Simulation summary

| compound | symmetry | method | remark | result |
|---|---|---|---|---|
| Rh2Zr | P63/mmc, hexagonal | DFT (LDA) | - | conventional cell volume (6 atoms) 92.61 Å³ |
| SnCrSe3 | P21/m, monoclinic | r²SCAN+rVV10 | - | cell volume (10 atoms) 234.2 Å³ |
| LaPtCu4 | F-43m | DFT (r2SCAN) | - | cell volume V (24 atoms) 367.2 Å³ |
| Co3NiAgO8 | C2/m, monoclinic | r²SCAN+U | - | unit cell volume (26 atoms) 301.1 Å³ |
| Zr3HfO8 | P-4m2, tetragonal | PET-MAD-S 1.6+D3(BJ) (machine-learned potential) | - | volume of the unit cell (12 atoms) 133.8 Å³; volume per atom 11.15 Å³ |
| Sn2Si3 | Cm, monoclinic | hybrid DFT (HSE06) | - | unit-cell volume 504.5 Å³; number of formula units Z 4 |
| Ni5AuInCo | Immm | DFT (r2SCAN) | - | unit-cell volume (Z = 2) 202.9 Å³ |
| CuAl2SiTe6 | P21 | r²SCAN+rVV10 | - | conventional cell volume 1266 Å³; number of formula units Z 4 |
| Y6SiGe5 | C2, monoclinic | GAM | - | conventional cell volume 538.7 Å³; number of formula units Z 2 |
| NaKH2 | P4/mmm, tetragonal | PET-OMat-S (machine-learned potential) | - | volume of the unit cell (4 atoms) 76.00 Å³ |
| CoMnF6 | R-3, rhombohedral | revPBE0 | not the ground state | cell volume (hexagonal axes) 318.0 Å³; number of atoms in the cell 24 |
| BaLaFe3O7 | Cmm2 | r²SCAN+U | - | unit cell volume (48 atoms) 740.2 Å³ |
| Mo5Ge3 | I4/mcm, tetragonal | DFT (r2SCAN) | - | cell volume 480.6 Å³; number of formula units Z 4 |
| Al3CuRb2Te6 | C2/c, monoclinic | r²SCANh | - | cell volume 3291 Å³; number of formula units Z 8; volume per atom 34.28 Å³ |
| Cs3SO4H | P-43m, cubic | DFT-PBEsol | - | unit-cell volume 207.9 Å³; number of formula units Z 1 |
| SnThK2Se4 | P2/m, monoclinic | rev-vdW-DF2 | - | unit cell volume (Z = 1) 247.4 Å³ |
| GaVCGe | P3m1 | PET-OMat-S (machine-learned potential) | - | unit cell volume 124.3 Å³; number of formula units Z 2 |
| InBa2SbSe5 | Cmc21, orthorhombic | DFT-PBE | - | conventional cell volume 1117 Å³; number of atoms in the cell 36 |
| NiCa3Ge3 | C2/m, monoclinic | DFT (r2SCAN) | - | volume of the conventional unit cell 610.7 Å³; number of formula units Z 4 |
| FeMnSr2O6 | Fm-3m, cubic | SevenNet-l3i5 (machine-learned potential) | - | unit cell volume 480.7 Å³; number of atoms in the cell 40 |
| CuSbTeS | P3m1, trigonal | hybrid DFT (HSE06) | - | cell volume (Z = 1) 98.80 Å³; volume per atom 24.70 Å³ |
| SnSi4C | Imm2 | hybrid DFT (HSE06) | - | unit cell volume (Z = 2) 221.0 Å³ |
| zinc-blende magnesium monosulfide | - | DFT-PBEsol | - | volume of the unit cell (8 atoms) 180.4 Å³; volume per atom 22.54 Å³ |
| TiZrHf2O8 | Pmm2, orthorhombic | SevenNet-0 (machine-learned potential) | - | cell volume (12 atoms) 133.1 Å³ |
| K2YRuO6 | Fm-3m | DFT-PBEsol | - | volume of the conventional unit cell 548.7 Å³; number of atoms in the cell 40 |
| copper(II) hexafluorozirconate | P-3, trigonal | r²SCAN+D3(BJ) | - | unit cell volume (24 atoms) 326.6 Å³ |
| CuRhMo3Ti3 | R3, rhombohedral | DFT-PBEsol | - | cell volume V (hexagonal axes, 24 atoms) 353.5 Å³; volume per atom 14.73 Å³ |
| rock-salt hafnium(III) nitride | Fm-3m, cubic | DFT (r2SCAN) | - | cell volume V 92.68 Å³; number of atoms in the cell 8 |
| SrKI3 | P4/mbm, tetragonal | PW91 | - | volume of the conventional unit cell 496.0 Å³; number of formula units Z 2 |
| Ruddlesden–Popper Zr2Ba3O7 | - | DFT-PBEsol | - | cell volume V 382.2 Å³; number of formula units Z 2 |
| Li2AgSiO4 | P42/m | DFT (r2SCAN) | - | volume of the conventional unit cell (Z = 2) 174.7 Å³; volume per atom 10.92 Å³ |
| AgZrHf2 | P4/mmm, tetragonal | DFT (r2SCAN) | - | conventional cell volume 84.32 Å³; number of formula units Z 1 |